Simulation summary

Compound; Symmetry; Case; Method; Result
Y6Mg23Ga; Fm-3m; -; r²SCAN; ħω_max 40 meV
Si3C2Ge; No. 21; at p = 9 GPa; r²SCAN; "cell parameter a 4.646 Å; b 13.91 Å; lattice parameter c 4.691 Å; calculated density 3.964 g/cc; mean nearest-neighbor separation 1.969 Å; shortest Ge–X distance (X in the first shell) 2.219 Å"